Computed values

## orthorhombic KCuO2(010) grown on trigonal Ge2Sb2Te5(0001)
r2SCAN+rVV10 with HSE06 band edges results
valence-band offset (film minus the substrate): -0.779 eV
conduction-band offset (film minus the substrate): 1.83 eV

## monoclinic YLiO2 (space group P21/c), holes
r2SCAN with spin–orbit coupling results
thermopower S with 1e+18 carriers/cm³ at 900 K: 836 μV K⁻¹
thermopower S with 1e+19 carriers/cm³ at 900 K: 638 μV K⁻¹
thermopower S with 1e+20 carriers/cm³ at 900 K: 439 μV K⁻¹
thermopower S with 1e+21 carriers/cm³ at 900 K: 240 μV K⁻¹

## Ca6GeSi2 (space group Immm)
DFT-r2SCAN results
ρλ along the worst axis: 158 ×10⁻¹⁶ Ω m²
current spin polarization: 2 %

## VGe2 (space group I4/mmm)
SOGGA11 results
min. optical phonon freq. at Γ (imag. as negative): 169.9 cm⁻¹

## Rb3NdDy2S6 (space group C2/m)
r2SCAN+rVV10 results
remark: 4f levels left out
calculated Eg (direct): 2.90 eV

## Sr5PoSe4 (space group I4/m)
r2SCAN+rVV10 results
ΔE(VB1–VB2): 0.00 eV

## PdRu3Ti8 (space group P4/mmm)
DFT-r2SCAN results
remark: metallic, and in good metals electrons carry most of the heat
B/G: 2.04
longitudinal elastic wave velocity (vl): 6.24 km/s
transverse sound velocity: 3.40 km/s
Debye velocity: 3.79 km/s
Debye temperature (ΘD): 455 K
minimum lattice thermal conductivity: 1.2 W/mK

## glassy Si0.95Al0.05O0.907N0.712
r2SCAN+rVV10 results
remark: a learned potential made the glass; this method failed its lab check; its conductivities tend to be low
Allen–Feldman thermal conductivity κAF at 300 K: 1.08 W/mK
300 K thermal diffusivity: 0.575 mm²/s

## C7H7MnN7O (space group Cc)
r2SCAN+rVV10 results
splitting between the top valence band and the next same-spin band: 0.15 eV

## Co2ZrSc (space group P4/mmm)
DFT-r2SCAN results
NN Sc–Co separation: 2.75 angstrom
NN Zr–Co separation: 2.75 angstrom

## HfNi3 (space group Pm-3m)
PET-OMat-S (machine-learned potential) results
min. optical phonon freq. at Γ (imag. as negative): 144.6 cm⁻¹

## HgC10N2H8Br2 (space group Cmmm)
r2SCAN+rVV10 results
formation energy from the elements: -0.06 eV per atom

## Pb2SrBaO6 (space group Pmc21)
DFT-r2SCAN results
energy above the convex hull: 9 meV/atom
cohesive energy Ec: 4.57 eV per atom
mass density: 7.97 g/cm³
SOC-corrected formation energy: -1.865 eV per atom

## Sn3Ag6Ge4Si3P12 (space group R3)
DFT-HSE06 results
calculated E_gap: 0.55 eV

## BiSbO3 (space group P21)
DFT-PBEsol results
remark: doubtful
conduction-band effective mass: 0.64 m₀

## Li2O (space group Fm-3m), Ru-on-Li substitution, 1/32 substitution
PBEsol+DMFT results
largest lasting magnetic moment of any d shell in the paramagnetic regime: 2.682 μB
largest unscreened (instantaneous) d-shell local moment: 2.741 μB

## BiAuSr (space group P-6m2)
PET-OMat-S (machine-learned potential) results
formation energy from the elements: -0.68 eV per atom

## 9R Na
DFT-r2SCAN results
average volume of sodium atoms by Bader partitioning: 26.8 Å³

## Si(001) contacted by HfSi2, with Mg segregation
DFT-r2SCAN results
interfacial energy: 1.20 J m⁻²

## Zn2LiK3H8 (space group P-3m1)
DFT-r2SCAN results
band gap pressure coefficient: -2.4 meV/GPa
calculated band-gap deformation potential dE_g/d ln V: 0.05 eV
calculated V(∂Eg^dir/∂V): -2.80 eV
K: 22.3 GPa

## FeLiK2H6 (space group P-3m1)
DFT-r2SCAN results
H NQCC (absolute value): 0.057 MHz
highest nuclear quadrupole resonance frequency of hydrogen: 0.046 MHz

## Co3FeTi2 (space group R-3m)
r2SCAN with spin–orbit coupling results
theoretical limit of the magnetic energy product (BH)_max: 101 kJ/m³
total spin magnetisation (μ₀M_spin): 0.71 T

## MgNdSi2 (space group I41/amd)
DFT-r2SCAN results
optical absorption per unit volume of a small spherical particle in water between 400 and 700 nm: 13 μm²/μm³
optical absorption per unit volume of a small spherical particle in water between 700 and 1350 nm: 5.3 μm²/μm³

## monoclinic HfO2 (space group P21/c), defect pair of a Ca-on-Hf substitution and a missing O atom
DFT-HSE06 results
binding energy Eb for Fermi energy at mid-gap (> 0 is attractive): 1.69 eV
binding energy Eb for Fermi energy at the conduction band edge (> 0 is attractive): -0.31 eV

## Al2AuAgTe4 (space group I-4)
r2SCAN+rVV10 and r2SCAN results
elastic stiffness C11: 71.2 GPa
elastic stiffness C12: 45.9 GPa
elastic stiffness C13: 47.2 GPa
elastic stiffness C33: 67.9 GPa
elastic stiffness C44: 24.4 GPa
elastic stiffness C66: 26.2 GPa

## glassy Si77C5N18 (mass density 2.630 g cm⁻³)
r2SCAN+rVV10 results
remark: a learned potential made the glass; this method failed its lab check; its conductivities tend to be low
harmonic (Allen-Feldman) thermal conductivity at 100 K: 0.442 W/mK
harmonic (Allen-Feldman) thermal conductivity at 150 K: 0.616 W/mK
harmonic (Allen-Feldman) thermal conductivity at 200 K: 0.723 W/mK
harmonic (Allen-Feldman) thermal conductivity at 250 K: 0.789 W/mK
harmonic (Allen-Feldman) thermal conductivity at 400 K: 0.882 W/mK
harmonic (Allen-Feldman) thermal conductivity at 500 K: 0.908 W/mK

## Cs2CeTe3O12 (space group R-3m)
DFT-r2SCAN results
principal EFG component Vzz at the Cs site: -2.53 ×10²¹ V/m²
EFG asymmetry (Cs): 0.00
Cs NQCC (absolute value): 0.210 MHz
highest nuclear quadrupole resonance frequency of cesium: 0.045 MHz
principal EFG component Vzz at the Ce site: -20.9 ×10²¹ V/m²
EFG asymmetry (Ce): 0.00

## InTi4MgN2 (space group P-6m2)
DFT-PBEsol results
min. optical phonon freq. at Γ (imag. as negative): 79.90 cm⁻¹
phonon-limited basal-plane resistivity at 300 K: 48.07 μΩ cm
phonon-limited electrical resistivity ρc at 300 K: 90.62 μΩ cm
λep: 0.311
electron mean free path λ (300 K): 5.126 nm

## GaN(000-1) contacted by PtBi
r2SCAN with HSE06 band edges results
remark: this method failed its lab check
Schottky barrier height for electrons: 2.09 eV
Schottky barrier height for holes: 1.07 eV

## Cu4CdMg2O7 (space group R3m)
DFT-r2SCAN results
mass density: 5.211 g/cm³
mean nearest-neighbour (NN) spacing: 1.964 angstrom
a: 3.230 angstrom
lattice parameter c: 55.79 angstrom
⟨d⟩ from the Cu site to its 4 NNs: 1.951 angstrom

## GaIn7P8 (space group F-43m), native P interstitial, Δμ at the growth limit of lowest defect ΔHf
r2SCAN+rVV10 with HSE06 band edges results
formation energy ΔEf with the Fermi level at the center of the bandgap: 2.36 eV

## Sc2In2GaN5 (space group R3m)
DFT-PBEsol results
formation energy from the elements: -0.77 eV per atom